DFT (r2SCAN) gives Mg8PdAu2 (C2/m) a hyperbolic bandwidth of 0.00 eV and a mean ε2 over 800–2500 nm (interband only, no Drude term) of 39. r²SCAN+U+rVV10 shifted to the HSE06 gap gives RbCo2CrCl8 (R-3) a direct optical absorption onset E$_{onset}$ at 1 μm⁻¹ of 3.01 eV, a theoretical onset energy in excess of the band gap E$_{g}$ of 0.03 eV, a direct optical absorption onset E$_{onset}$ at 10 μm⁻¹ of 3.12 eV, a direct contribution to the absorption coefficient at 589 nm of 0.00 per μm and an ideal solar cell efficiency for a 0.5 μm thick absorber with direct absorption only of 4.3 %. r²SCAN with HSE06 band edges predicts that Zn on Bi's site in Bi6ZnO7(PO4)2 (C2) (site 4c at 0.03 0.54 0.74, in the growth that favours it most) has a defect formation energy of the -1 charge state for E$_{F}$ at the valence band edge of 3.28 eV. DFT (LDA) gives monoclinic La1 S6 Y3(0 1 0) (P2$_{1}$/m) (d$_{slab}$ = 7.9 Å) an E$_{vac}$ − E$_{CBM}$ of 3.91 eV. r²SCAN+rVV10 shifted to the HSE06 gap predicts that triclinic C$_{14}$H$_{18}$Cl$_{2}$N$_{6}$O$_{6}$ (P$\bar{1}$) has a refractive index in the long-wavelength limit of 1.71, a high-frequency dielectric constant of 2.93, a n at 589 nm of 1.75, a long-wavelength refractive-index anisotropy of 0.340, a birefringence value (Δn) at λ = 589 nm of 0.372 and an Abbe number V$_{d}$ of 28. DFT (r2SCAN) predicts that Ru2FeAl (Fm-3m) has a magnetic moment of 0.00 Bohr magnetons per atom. DFT (LDA) predicts that pyrite-type rhodium diselenide (Pa$\bar{3}$) has a site-resolved spin magnetic moment of Rh of 0.00 μB. r²SCAN+rVV10 predicts that orthorhombic As5 La3 Mo1 (Pcca) has an average volume per atom of 26.2 Å^3/atom.